DFT results

compound & space group & functional & remark & mean electron mass [electron masses] \\
\hline
C3In3Lu & No. 194 & DFT (PBEsol) & doubtful: the gap is so narrow that the bands may be inverted & 0.06 \\
AsAu3KNa2Sb & No. 160 & r2SCAN meta-GGA & - & 0.16 \\
CeI6Sc2 & No. 12 & r2SCAN+rVV10 & - & 2.00 \\
Cl3FrTl2 & No. 139 & r2SCAN+rVV10 & - & 0.59 \\